When tetragonal LaNbO4 (-1.5% [001] uniaxial strain) is calculated with SOGGA, the energy relative to the unstrained cell is 1.445 meV/atom and the uniaxial stress, positive in tension is -2.004 GPa.

When La2AgAl7 (P-4m2, no. 115) is calculated with r2SCAN, the calculated band gap is 0.0 eV.

We ran r²SCAN+U and HSE06 on Mg3MnO2(BO3)2 (C2/m, no. 12) and found that its electronic permittivity is 3.85, its ionic permittivity is 6.08, its refractive index is 1.96, its birefringence is 0.290, its reflectance below the gap is 0.106 and its electronic polarisability is 15.2 Å³ per formula unit.

We ran r²SCAN+rVV10 on Pmmn Cu3Sn(021) on P213 CoSi(100) and found that its work of separation is 2.46 J/m², its shortest distance across is 2.27 Å and its contact potential is -0.06 eV.

When Li2AgSbS4 (I-4, no. 82) is calculated with r²SCAN shifted to the HSE06 gap, the refractive index at long wavelengths is 2.27, the electronic permittivity is 5.16, the refractive index at 589 nm is 2.45, the birefringence at long wavelengths is 0.079, the birefringence at 589 nm is 0.124 and the onset of direct absorption at 1 per μm is 2.51 eV.

When Mn2Al3Ga3 (C222, no. 21) ((001)-plane biaxial strain: +2.4%) is calculated with HSE06, the net magnetic moment is 0.9 μB/atom.

When P63/mmc Nb2AlC(10-10) on Fm-3m LiF(100) is calculated with r²SCAN+rVV10 with HSE06 band edges (remark: this method failed a lab check: a barrier's change between two metals on one substrate), the electron barrier is 4.96 eV and the hole barrier is 6.89 eV.

We ran r2SCAN on Ba4La2Cu6O13 (Fmmm, no. 69) and found that its bulk modulus is 108 GPa.

We ran r2SCAN on TiNbMn (Imma) and found that its states at the Fermi level is 0.61 per eV per atom.

We ran rigid-ion Morse (force field) on Sc2ZnGeO6 (R3, no. 146) (remark: without LO-TO splitting) and found that its highest zone-center phonon frequency is 802 cm-1.

When InAl5N4As2 (R3, no. 146) ((0001) plane strained biaxially by +2.4%, remaining dimensions unchanged) is calculated with evGW@r²SCAN, the calculated band gap is 2.1 eV.

We ran r2SCAN on Sc6C2NS3 (C2/m) and found that its plasma frequency is 3.46 eV, its rms Fermi velocity is 6.26 ×10⁵ m/s, its resistivity times mean free path is 26.0 ×10⁻¹⁶ Ω m², its lowest plasma frequency is 3.12 eV, its highest plasma frequency is 3.65 eV and its resistivity times mean free path along best axis is 23.7 ×10⁻¹⁶ Ω m².

We ran r2SCAN on CaCo3B2 (P6/mmm) and found that its states at the Fermi level is 0.27 per eV per atom.

We ran r²SCAN+U on GaV3O8 (Cm, no. 8) and found that its energy above hull is 32 meV/atom and its density is 4.26 g/cm³.

We ran r²SCAN+U on NiVO3 (P-1, no. 2) and found that its mean phonon frequency (Ni) is 221 cm-1, its mean phonon frequency (V) is 315 cm-1 and its mean phonon frequency (O) is 457 cm-1.

When SrVN2 (P21/c) is calculated with r2SCAN, the elastic constant (C46) is -1.4 GPa.

We ran r2SCAN on ZrTaN (P4/nmm, no. 129) and found that its absorption of a small sphere in water (400 to 700 nm) is 21 μm²/μm³ and its absorption of a small sphere in water (700 to 1350 nm) is 5.8 μm²/μm³.

When open-framework Si (Si24) (Cmcm, no. 63) is calculated with HSE06, the lowest optical phonon at the zone centre (negative if imaginary) is 61.19 cm⁻¹.

When Mg6HfS8 (Fm-3m, no. 225) (absolute temperature 600 K) is calculated with r2SCAN, the frequency below which heat is carried (50%) is 63 cm-1 and the frequency below which heat is carried (90%) is 239 cm-1.

When Cs14(Te3)(PO4)4 (P1, no. 1) is calculated with r2SCAN, the calculated least direct gap is 1.35 eV.

We ran PBEsol+SOC on ThCo (Cmcm) and found that its electron phonon coupling lambda is 0.41, its three lowest branches share of lambda is 48 %, its superconducting temperature is 0.23 K, its superconducting temperature anisotropic is 0.26 K, its superconducting temperature by McMillan's formula is 0.27 K and its superconducting temperature by Allen and Dynes formula is 0.28 K.

When BaTeO4 (P21/c, no. 14) (absolute temperature 600 K) is calculated with r2SCAN, the median free path (heat carriers) is 6.8 nm, the median speed (heat carriers) is 1.9 km/s and the median lifetime (heat carriers) is 3.7 ps.

When CuCoSe6 (P-1, no. 2) is calculated with r2SCAN, the colour CIELAB (L*) is 71, the colour CIELAB (a*) is 0.00, the colour CIELAB (b*) is 1 and the colour CIELAB (C*) is 1.

We ran r²SCAN+rVV10 with HSE06 band edges on Te on Bi's site in tetradymite (Bi2Te2S) (R-3m) (in the growth that favours it most) (remark: further charges may be stable) and found that its formation energy with Fermi level at valence band top (charge +1) is 0.10 eV and its formation energy with Fermi level at valence band top (charge -1) is 1.71 eV.

When Sr3Rh2PaO9 (C2/m, no. 12) is calculated with r2SCAN, the states at Fermi level with spin-orbit coupling is 0.23 per eV per atom.

We ran r2SCAN on AgSn2Se3 (Immm, no. 71) ((001)-plane biaxial strain: -2%) and found that its longest distance from Sn to its first shell of neighbours is 2.918 Å and its strain normal to the (001) plane is 2.248 %.

We ran r2SCAN on LaRhGa2 (Cmcm) and found that its electrons per atom (filled shells, Ga 4s) is 1.1, its band centre from the Fermi level (filled shells, Ga 4s) is -6.68 eV, its electrons per atom (filled shells, Ga 4p) is 2.0 and its band centre from the Fermi level (filled shells, Ga 4p) is -2.87 eV.

When KNaMgTe2 (I-4m2) is calculated with WC, the mean electron effective mass is 0.19 m_e.

We ran r2SCAN on CaCuGe (P-6m2, no. 187) and found that its nearest neighbours (Cu–Ge) is 2.46 Å and its nearest neighbours (Ca–Ge) is 3.11 Å.

When epsilon-VO(PO4) (Cc, no. 9) is calculated with HSE06, the calculated least direct gap is 3.33 eV.

We ran HSE06 on NaHgF4 (C2/m, no. 12) and found that its calculated band gap is 2.1 eV.

When LaMgPd4Ga2 (R-3m, no. 166) is calculated with r2SCAN, the plasma frequency is 5.11 eV, the rms Fermi velocity is 6.42 ×10⁵ m/s, the resistivity times mean free path is 12.9 ×10⁻¹⁶ Ω m², the lowest plasma frequency is 3.88 eV, the highest plasma frequency is 5.62 eV and the resistivity times mean free path along best axis is 10.6 ×10⁻¹⁶ Ω m².